Simulation summary

KPb2MgZnV3O12 [I41/a], temperature: 300 by r2SCAN+U -> r2SCAN+U Boltzmann-transport lattice thermal conductivity κ$_l$ along the highest-κ direction at room temperature 0.94 W/m-K, orientation-averaged κ$_{ph}$ at room temperature with all elements monoisotopic (Boltzmann transport, r2SCAN with a Hubbard U correction) 0.91 W/m-K, four-phonon scattering fraction for heat-carrying modes at room temperature from the Boltzmann transport equation with r2SCAN+U 19.6 %, mean free path at which the normalized cumulative κ$_{ph}$ reaches 0.5 at room temperature in r²SCAN+U BTE calculations 1.1 nm, κ$_{ph}$,a (300 K, r2SCAN+U BTE) 0.94 W/m-K, κ$_{lat}$,b (300 K, BTE, r²SCAN+U) 0.94 W/m-K
monoclinic NaCuO$_2$ [No. 12], temperature: 300 by r2SCAN+U -> r2SCAN+U Boltzmann-transport lattice thermal conductivity κ$_l$ along the highest-κ direction at room temperature 39.99 W/m-K, orientation-averaged κ$_{ph}$ at room temperature with all elements monoisotopic (Boltzmann transport, r2SCAN with a Hubbard U correction) 18.69 W/m-K, four-phonon scattering fraction for heat-carrying modes at room temperature from the Boltzmann transport equation with r2SCAN+U 13.6 %, mean free path at which the normalized cumulative κ$_{ph}$ reaches 0.5 at room temperature in r²SCAN+U BTE calculations 24.7 nm, κ$_{ph}$,a (300 K, r2SCAN+U BTE) 6.27 W/m-K, κ$_{lat}$,b (300 K, BTE, r²SCAN+U) 39.99 W/m-K